Ag₅LiY₄La₂ [No. 139]
functional: BEEF-vdW
unit cell volume: 621.7 Å³
number of atoms in the cell: 24

FeGe₂ [No. 136]
functional: r2SCAN
cell volume (6 atoms): 99.60 Å³